DFT results

compound; symmetry; functional; result
ordered Sc₀.₂₅Al₀.₇₅N; Amm2, orthorhombic; DFT (r2SCAN); "unit cell volume 182.2 Å³; number of atoms in the cell 16"
NaGaSn; P6₃/mmc, hexagonal; DFT (r2SCAN); cell volume (Z = 2) 165.8 Å³